[r2SCAN] Sn2IF3 (100) (space group #63), terminated by Sn2IF3 over Sn2IF3: surface energy γ = 0.2 J m-2
[r2SCAN] Ti2Be2C3 (0001) (space group #166): surface energy γ = 1.7 J m-2